Calculated properties

1. Cr6N (space group P-31m), on the lattice of Cr6O: r²SCAN (remark: doubtful) wavenumber of the lowest-lying optical phonon at the Brillouin zone centre (negative if imaginary) 72.27 1/cm
2. Mn2WGe (space group P4/mmm): rSCAN density of states within about 0.2 eV of the Fermi energy 0.306 states/eV per atom, average band velocity magnitude at E_F 4.183 10⁵ m/s, polycrystalline shear modulus in the Voigt-Reuss-Hill approximation 107.7 GPa, polycrystalline Young's modulus (Hill) 285.2 GPa, elastic stiffness constant C11 447.6 GPa, elastic stiffness constant C12 185.9 GPa